We ran r²SCAN on Gd<sub>2</sub>Ta<sub>2</sub>O<sub>7</sub>Cl<sub>2</sub> (C2/m) and found that its Weiss constant θ is -2.9 K.
We ran r²SCAN+U on Rb2MoOF5 (I4mm) and found that its Weiss constant θ is -0.51 K.